Simulation summary

Calculations on Zr2N2S (01-11) (space group #164) (terminated by N over Zr, from the bulk band edges) with r2SCAN yield a surface ionization energy of 5.11 eV.
Calculations on Ba8ZrTi7O24 (space group #107) with GW (G0W0@r2SCAN) yield a computed bandgap energy of 3.60 eV.